First-principles data

compound & space group & system & theory & result & experiment \\
\hline
Th₂Ag & I4/mmm & - & DFT-r2SCAN & density 10.95 g/cm³; cohesive energy 4.92 eV/atom; states at Fermi level 0.771 per eV per atom & - \\
Ta2BSe2 & R-3m & - & r2SCAN+rVV10 & density 9.90 g/cm³; energy above competing phases 13 meV/atom; cohesive energy 6.59 eV/atom; states at Fermi level 0.30 per eV per atom & - \\
CsAgBr₃ & Pm3̄m & - & DFT-r2SCAN & density 5.02 g/cm³; cohesive energy 2.61 eV/atom; states at Fermi level 0.28 per eV per atom & - \\
Ni3Bi2S2 & F222 & - & DFT-r2SCAN & density 8.45 g/cm³; energy above competing phases 55 meV/atom; cohesive energy 3.75 eV/atom; states at Fermi level 0.33 per eV per atom & Ni3Bi2S2 (parkerite, Pmc21): density = 8.4 g/cm³ \\
BaAl₄ & I4/mmm & - & r2SCAN+rVV10 & density 3.48 g/cm³; energy above competing phases -104 meV/atom; cohesive energy 3.73 eV/atom; states at Fermi level 0.23 per eV per atom & density = 3.54 g/cm³ (X-ray density) \\
L21 Rh₂MnGe & - & - & DFT-r2SCAN & density 10.07 g/cm³; energy above competing phases -15 meV/atom; cohesive energy 5.08 eV/atom; states at Fermi level 0.28 per eV per atom & - \\
LiYCl₂ & P6₃/mmc & nonmagnetic calculation & DFT-r2SCAN & density 3.51 g/cm³; cohesive energy 3.85 eV/atom & - \\
La₂PtGe₆ & Amm2 & - & DFT-r2SCAN & density 7.57 g/cm³; energy above competing phases 90 meV/atom; cohesive energy 4.70 eV/atom; states at Fermi level 0.29 per eV per atom & - \\
Ag3VO4 & C2/c & - & DFT-r2SCAN & density 6.30 g/cm³; energy above competing phases -49 meV/atom; cohesive energy 4.34 eV/atom & - \\
Zn4SiTe6 & P-421m & - & r2SCAN+rVV10 & density 5.47 g/cm³; energy above competing phases 11 meV/atom; cohesive energy 2.82 eV/atom & - \\
SrHg & Pm3̄m & - & DFT-r2SCAN & density 7.66 g/cm³; energy above competing phases -55 meV/atom; cohesive energy 1.71 eV/atom; states at Fermi level 0.62 per eV per atom & - \\
Lu₃RhO₆ & R3̄ & - & DFT-r2SCAN & density 9.24 g/cm³; energy above competing phases 16 meV/atom; cohesive energy 6.67 eV/atom & - \\